First-principles data

Compound & Space group & System & Theory & Formation energy from the elements [eV per atom] \\
\hline
CaPt₄Ag & F-43m & - & DFT-r2SCAN & -0.60 \\
BaFe2Se4 & I422 & - & DFT-r2SCAN & -1.03 \\
BaBiSbO6 & P312 & - & PBEsol+D3(BJ) & -1.65 \\
Ti₄GaCuZn₆ & P2/m & (1+1) SL & DFT-HSE06 & -0.26 \\
ZnRuPt₃ & P2/c & (2+2) SL & DFT-r2SCAN & -0.08 \\
Ti₃CrCo₂ & Cmmm & - & DFT-r2SCAN & -0.22 \\
TiNbPd4 & Pmmm & - & DFT-r2SCAN & -0.53 \\
Rb₃NI & P-1 & - & r2SCAN+rVV10 & -0.70 \\
TaNb₂MoP₄ & P3m1 & - & mBEEF & -0.84 \\
ZnB2Se4 & I-4 & - & r2SCAN+rVV10 & -0.34 \\
Sr₃YSb₃ & P2₁/m & non-spin-polarized & DFT-r2SCAN & -1.22 \\
Cu₂SiSe₃ & Imm2 & - & PET-MAD-S 1.6 (machine-learned potential) & -0.35 \\